[PET-OMAD-S (machine-learned potential)] TaInSe₂ (#187): unit cell volume (Z = 1) = 91.50 Å³, volume per atom = 22.88 Å³
[MACE-MPA-0 (machine-learned potential)] Ir8Ge3Si (Pmm2): cell volume = 173.2 Å³, number of atoms in the cell = 12
[PBE] Ni₄SiGe₃ (#6): cell volume V = 107.8 Å³, number of formula units Z = 1
[LDA] TiTaRuCo₅ (#25): cell volume V (Z = 1) = 91.72 Å³
[r2SCAN] V₂MoO₈ (#12): unit-cell volume = 274.6 Å³, number of formula units Z = 2
[r2SCAN] Ga7Ge2 (P-31m): unit-cell volume (Z = 1) = 165.1 Å³, volume per atom = 18.34 Å³
[r2SCAN] Ag₂Ga₂TeS₃ (#5): unit cell volume = 376.6 Å³, number of formula units Z = 2
[rMS-RPBEl] V2Cu2C (R-3m): unit cell volume (hexagonal axes, 15 atoms) = 174.5 Å³
[PBE+D3] Na₆Si₃OS₈ (#14): cell volume (Z = 4) = 1515 Å³
[PBEsol] Mo₂AlRh (#139): unit-cell volume = 115.5 Å³, number of atoms in the cell = 8
[MACE-MPA-0 (machine-learned potential)] Hf2CN (C2/m): unit cell volume = 291.2 Å³, number of formula units Z = 6
[r2SCAN+rVV10] LiClO₄ (#31): unit cell volume = 137.4 Å³, number of formula units Z = 2, volume per atom = 11.45 Å³
[PBE] TaNbN₂ (#187): unit cell volume = 43.62 Å³, number of formula units Z = 1, volume per atom = 10.90 Å³
[LDA] MgNi₂Sn (#225): unit-cell volume = 217.4 Å³, number of formula units Z = 4, volume per atom = 13.59 Å³
[r2SCAN+D3(BJ)] SnMgO₂ (#99): volume of the conventional unit cell = 68.91 Å³, number of atoms in the cell = 4
[r2SCAN] Ti₃CN₂ (#71): unit cell volume = 116.2 Å³, number of formula units Z = 2
[LDA] Ba3Sr5Ca2Zn2 (Imm2): unit-cell volume = 931.1 Å³, number of atoms in the cell = 24
[HSE06] BeHgZn2S4 (I-42m): conventional cell volume (Z = 2) = 312.6 Å³, volume per atom = 19.54 Å³
[r2SCAN] Fe5Rh3 (Im-3m): unit cell volume (Z = 2) = 208.8 Å³
[PET-OMAD-S (machine-learned potential)] TaHfC2 (P-3m1): conventional cell volume = 48.54 Å³, number of atoms in the cell = 4
[mBEEF] ordered ZrTe₀.₇₅Se₀.₂₅ (#6): cell volume V (8 atoms) = 186.3 Å³
[PET-MAD-S 1.6 (machine-learned potential)] Ga₃AlAs₄ (#8): unit cell volume = 365.9 Å³, number of formula units Z = 2, volume per atom = 22.87 Å³
[PBEsol] BaBiPS₄ (#12): cell volume V (Z = 4) = 699.6 Å³, volume per atom = 24.99 Å³
[PBEsol] Sn₃S₂Se (#71): unit cell volume = 294.2 Å³, number of formula units Z = 2